Calculated properties

r²SCAN run on Cu₁₃Ge₃WS₁₆ (P-43n, No. 218), at 300 kelvin finished: frequency at 50% cumulative lattice thermal conductivity = 36 1/cm, frequency at 90% cumulative lattice thermal conductivity = 54 1/cm